First-principles data

r2SCAN run on VCo3Al2 (P4/mmm), +1.2% uniaxial strain along [001] (remark: doubtful: the cells may be in different spin or electronic states, so their differences needn't come from the stated change) finished: lowest zone-center optical phonon frequency (negative if imaginary) = 157.8 cm⁻¹
r2SCAN run on rhombohedral Pt2Ti2GeC (#160) finished: lowest zone-center optical phonon frequency (negative if imaginary) = 63.37 cm⁻¹
r2SCAN run on tetragonal SnCuPd2 (#139), under biaxial strain of -3% in the (010) plane finished: lowest zone-center optical phonon frequency (negative if imaginary) = 98.44 cm⁻¹
r2SCAN run on LiRuP2O6 (R3) finished: lowest zone-center optical phonon frequency (negative if imaginary) = -76.17 cm⁻¹
r2SCAN run on GaAl2As3 (Pmn21) finished: lowest zone-center optical phonon frequency (negative if imaginary) = 64.18 cm⁻¹, average κL at 300 K = 39.92 W/m-K, mean phonon thermal conductivity κph at 300 K, excluding phonon-isotope scattering = 40.35 W/m-K
HSE06 run on orthorhombic BiCoS (#31), under biaxial strain of +2.25% in the (010) plane finished: lowest zone-center optical phonon frequency (negative if imaginary) = 86.67 cm⁻¹
HSE06 run on tetragonal GaHfSe (#129) finished: lowest zone-center optical phonon frequency (negative if imaginary) = 88.62 cm⁻¹
PET-OMAD-S (machine-learned potential) run on rhombohedral ordered Ga0.5Al0.5P (#160) finished: lowest zone-center optical phonon frequency (negative if imaginary) = 85.93 cm⁻¹
PBEsol run on monoclinic InNaRb2Br4 (#10) finished: lowest zone-center optical phonon frequency (negative if imaginary) = 27.71 cm⁻¹, ε∞ (isotropic average) = 3.323, n_avg (long-wavelength limit, mean over directions) = 1.823
HSE06 run on orthorhombic In2Cs (#74) finished: lowest zone-center optical phonon frequency (negative if imaginary) = 26.31 cm⁻¹
PET-MAD-S 1.6 (machine-learned potential) run on tetragonal Ag5MgSr (#119) finished: lowest zone-center optical phonon frequency (negative if imaginary) = 67.62 cm⁻¹
MACE-MPA-0+D3(BJ) (machine-learned potential) run on HgZn4Se4Te (R3m) finished: lowest zone-center optical phonon frequency (negative if imaginary) = 13.93 cm⁻¹
MACE-MPA-0 (machine-learned potential) run on Cs2NaMnH6 (P-3m1) finished: lowest zone-center optical phonon frequency (negative if imaginary) = 45.44 cm⁻¹
r2SCAN run on monoclinic VMg5O6 (#12) finished: lowest zone-center optical phonon frequency (negative if imaginary) = 269.0 cm⁻¹
PBEsol run on orthorhombic GaZnHfMg (#47), (010) plane strained biaxially by +2.25%, remaining dimensions unchanged finished: lowest zone-center optical phonon frequency (negative if imaginary) = 111.6 cm⁻¹
PBEsol run on tetragonal ordered Ga0.75Al0.25P (#115) finished: lowest zone-center optical phonon frequency (negative if imaginary) = 85.73 cm⁻¹, average κL at 300 K = 47.58 W/m-K, phonon thermal conductivity κph in the plane normal to c at 300 K = 50.49 W/m-K, c-axis phonon thermal conductivity κph at T = 300 K = 41.76 W/m-K, mean phonon thermal conductivity κph at 300 K, excluding phonon-isotope scattering = 49.17 W/m-K
SevenNet-0 (machine-learned potential) run on Cs3SO4H (P-43m) finished: lowest zone-center optical phonon frequency (negative if imaginary) = -29.79 cm⁻¹
SevenNet-l3i5 (machine-learned potential) run on cubic Li6OTe2 (#225) finished: lowest zone-center optical phonon frequency (negative if imaginary) = 73.72 cm⁻¹
r2SCAN run on GeNb3C3Sn (R3m) finished: lowest zone-center optical phonon frequency (negative if imaginary) = -28.93 cm⁻¹
rVV10 run on NiC2N2SeS (Cm) finished: lowest zone-center optical phonon frequency (negative if imaginary) = 103.9 cm⁻¹
MACE-MPA-0 (machine-learned potential) run on tetragonal NiPt4Co (#123), uniaxial strain ε = +0.75% along [100] finished: lowest zone-center optical phonon frequency (negative if imaginary) = 63.98 cm⁻¹
HSE12s run on orthorhombic indium antimonide (InSb) (#63) finished: lowest zone-center optical phonon frequency (negative if imaginary) = 14.75 cm⁻¹
r2SCAN run on tetragonal Heusler Rh2FeSb finished: lowest zone-center optical phonon frequency (negative if imaginary) = 106.1 cm⁻¹
PBEsol run on rhombohedral Al4In3P4As3 (#160) finished: lowest zone-center optical phonon frequency (negative if imaginary) = 29.69 cm⁻¹